Calculated properties

At the r2SCAN+D3(BJ) level, SnHfS4 (P3m1) shows a unit cell volume (6 atoms) of 137.0 Å³.